compound; space group; case; theory; result; experiment
In2MgS2Se2; R-3m, no. 166; -; r2SCAN+rVV10 shifted to the HSE06 gap; "computed absorption onset energy minus bandgap 0.14 eV; direct absorption edge (α = 10 μm⁻¹) 3.29 eV; direct absorption coefficient at 589 nm 0.00 per μm; ideal solar cell efficiency for a 0.5 μm thick absorber with direct absorption only 15.3 %"; -
Cu2MgS2SiTe2; Fmm2, no. 42; -; MACE-MPA-0 (machine-learned potential); bulk modulus B 50 GPa; -
ordered Cs0.5Li0.5I; P4/nmm, no. 129; +1.5% uniaxial strain along [001]; r2SCAN; computed E_g (direct) 4.563 eV; -
ordered YTe0.75S0.25; Cmmm, no. 65; -; r2SCAN+rVV10; "Drude plasma energy ħΩ_p 2.45 eV; rms band velocity at the Fermi level 4.14 ×10⁵ m/s; resistivity–mean free path product (ρλ) 36.9 ×10⁻¹⁶ Ω m²; minimum plasma frequency 1.73 eV; ω_p,max 3.28 eV; ρ × λ (best axis) 22.8 ×10⁻¹⁶ Ω m²"; -
orthorhombic barium bromide; -; -; r2SCAN+rVV10; energy offset between the first and second valence bands 0.00 eV; -
orpiment (As2S3); P21/c; F on S's site, site 4e at 0.06 0.71 0.12; r2SCAN+rVV10 with HSE06 band edges; "no-phonon line energy for electron trapping by the defect in charge state +1 1.42 eV; Franck-Condon shift d_FC for capture of an electron by a center of charge +1 0.85 eV; vertical emission energy for radiative electron capture by the +1 state 0.57 eV; emission bandwidth at 300 K for electron capture by a center of charge +1 0.51 eV"; -
O6SeW; R-3, no. 148; -; PBEsol; "orientationally averaged effective hole mass (harmonic average) 2.190 m_e; excess enthalpy over a mechanical mixture of R-3c WO3 and R-3c SeO3 0.445 meV/atom"; -
V2C(111) (ζ-Fe2N type) with a V(110) overlayer; -; -; r2SCAN+rVV10; "reversible work per unit area to separate the interface into two free surfaces 5.02 J/m2; work of adhesion W_ad (at most 2γ_metal) 5.02 J/m2; θ_c 44.1 deg; interfacial distance 1.27 Å"; -
AsB2P(001) slab; P-4m2, no. 115; outermost layer a half layer of As, subsurface B; r2SCAN; outward relaxation of surface As atoms relative to the slab center 0.28 Å; -
dicesium hexachloroplutonate; P-3m1, no. 164; -; r2SCAN+rVV10 shifted to the HSE06 gap; "long-wavelength index of refraction 1.77; optical dielectric constant 3.13; n at 589 nm 1.81; static electronic birefringence 0.047; birefringence value (Δn) at λ = 589 nm 0.060; direct absorption edge (α = 1 μm⁻¹) 2.83 eV"; refractive index = 1.728 (at 589 nm, middle principal value)
Nb4SiC3; P63/mmc; -; PET-OMAD-S (machine-learned potential); heat of formation -0.64 eV per atom; -
Sr3Al2Ge4 (strontium aluminum germanide); C2/m, no. 12; -; G0W0 from r2SCAN; "inelastic lifetime τ of 2 eV electrons in the G0W0 approximation 14.5 fs; G₀W₀ IMFP for 2 eV electrons 6.3 nm; G₀W₀ IMFP for 5 eV electrons 1.18 nm; quasihole lifetime at 2 eV from one-shot GW 13.3 fs; hot-hole inelastic mean free path λ_h at 2 eV from one-shot GW 4.8 nm"; -
Ti3IrS6 (titanium iridium sulfide); R-3, no. 148; -; r2SCAN; mean interband ε″ (800–2500 nm) 25; -
Al4C4FeMnMo6; Cm, no. 8; +1.6% uniaxial strain along [010]; PBEsol; "lattice constant a 26.39 Å; cell parameter along the b axis 3.018 Å; c 5.130 Å; theoretical density 6.979 g/cm^3; mean nearest-neighbour distance 2.199 Å; minimum distance from Mn to its nearest neighbors 1.931 Å"; -
film of ZrRh3(110) [Pm-3m] on ScAl3N4(010) [Cm] [wurtzite (11-20)]; -; -; r2SCAN+rVV10; "shortest film–substrate distance 2.08 Å; interface dipole 0.95 eV"; -
ZnAlNO; Pmc21; -; PBEsol; "softest optical mode frequency at q = 0 (negative if unstable) 102.0 cm^-1; orientation-averaged phonon thermal conductivity at 300 K 24.97 W/m-K; average lattice thermal conductivity of the isotopically pure crystal at 300 K 26.00 W/m-K"; -
ordered ZnTe0.5Se0.5; P-4m2, no. 115; antisite Te on the Zn sublattice; r2SCAN+rVV10 with HSE06 band edges; "number of unpaired spins in charge state +2 0.00; number of unpaired spins in charge state +1 1; number of unpaired spins in charge state 0 0.00; number of unpaired spins in charge state -1 1; number of unpaired spins in charge state -2 0.00"; -
ScHf3Ti2 intermetallic; P-62m, no. 189; -; r2SCAN; "absorptive part of the interband relative permittivity at 3 eV 16; absorptive part of the interband relative permittivity at 5 eV 7.3"; -
Mn3OF8; P-1; -; r2SCAN+U; "number of electrons in occupied 3d states per Mn atom 4.7; band center ε_3d − E_VBM of occupied Mn states -4.21 eV; number of electrons in occupied 2p states per O atom 4.8; band center ε_2p − E_VBM of occupied O states -2.63 eV; number of electrons in occupied 2p states per F atom 5.6; band center ε_2p − E_VBM of occupied F states -4.29 eV"; -
CrPt7 intermetallic; Fm-3m, no. 225; -; PET-OMat-S (machine-learned potential); volume 15.3 A^3/atom; -
Al4NP3; Cm, no. 8; -; r2SCAN; "lattice constant a 12.20 Å; cell parameter along the b axis 3.673 Å; c 6.366 Å; angle between the a and c axes of the conventional cell 100.7 deg"; -
Ti4N5 (titanium nitride); I4/m, no. 87; -; r2SCAN; bulk modulus B 237 GPa; -
TiRuPt; Amm2; -; r2SCAN; "reflectivity for light of wavelength 450 nm 63 %; reflectivity for light of wavelength 550 nm 63 %; reflectivity for light of wavelength 633 nm 61 %; reflectivity for light of wavelength 650 nm 61 %"; -
diamond-cubic Ge; Fd-3m; C on Ge's site next to N on Ge's site; HSE06; "binding energy of the complex (positive if bound) for (C_Ge-N_Ge)^× formed from C_Ge^× + N_Ge^× 0.42 eV; binding energy of the complex (positive if bound) for (C_Ge-N_Ge)′ formed from C_Ge^× + N_Ge′ 0.44 eV; binding energy of the complex (positive if bound) for (C_Ge-N_Ge)′′ formed from C_Ge^× + N_Ge′ + e⁻ 0.64 eV; binding energy of the complex (positive if bound) for (C_Ge-N_Ge)′′′ formed from C_Ge^× + N_Ge′ + 2 e⁻ 0.82 eV"; -
C6H16Al2Cl4N2; P-1, no. 2; +1% uniaxial strain along [010]; HISS; computed E_gap 7.72 eV; -
film of TaP(001) [I41md] on Mo3Te4(10-11) [R-3]; -; -; r2SCAN+rVV10; "shortest film–substrate distance 2.54 Å; V_CPD -0.650 eV"; -
strontium hexafluorozirconate; R-3m, no. 166; -; r2SCAN; "E_above_hull 93 meV/atom; cohesive energy (E_coh) 5.67 eV per atom; theoretical density 4.29 g/cm^3"; -
Tl2GaPaF8 (thallium gallium protactinium fluoride); I-4m2, no. 119; -; r2SCAN shifted to the HSE06 gap; "direct absorption edge (α = 1 μm⁻¹) 4.40 eV; computed absorption onset energy minus bandgap 0.06 eV; direct absorption edge (α = 10 μm⁻¹) 4.46 eV; direct absorption coefficient at 589 nm 0.00 per μm; ideal solar cell efficiency for a 0.5 μm thick absorber with direct absorption only 0.0 %"; -
AgHg2GaS4; I-42m; -; HSE06 with spin–orbit coupling; undoped thermopower S at 900 K with relaxation time inversely proportional to the DOS -627 uV/K; -
AlCaHO5Si; P212121, no. 19; -; r2SCAN; "ratio of bulk to shear moduli (K/G) 1.57; longitudinal wave velocity 8.88 km/s; transverse speed of sound 5.21 km/s; Debye velocity 5.77 km/s; Debye characteristic temperature 812 K; minimum phonon thermal conductivity 2.4 W/m-K"; -
YPt3P (yttrium platinum phosphide); I4mm, no. 107; -; r2SCAN; "CIE L* 73; a* coordinate in CIELAB color space 11; yellowness (b*) -5; C*_ab 12"; -
SrCoGa2 intermetallic; Cmcm, no. 63; -; r2SCAN; DOS at the Fermi level 0.52 per eV per atom; -